Compound; Space group; Functional; Result
SrCaZr2O6; P4/mmm; PBE; "cell volume 143.4 Å³; number of atoms in the cell 10; volume per atom 14.34 Å³"
LaGaOSe2; No. 57; HSE12s+SOC; "cell volume 404.4 Å³; number of formula units Z 4"
Pb7C2; No. 11; r2SCAN; "cell volume (72 atoms) 1997 Å³; volume per atom 27.74 Å³"
AlSe (aluminium monoselenide); No. 160; r2SCAN+D4; "cell volume (hexagonal axes) 301.7 Å³; number of atoms in the cell 12"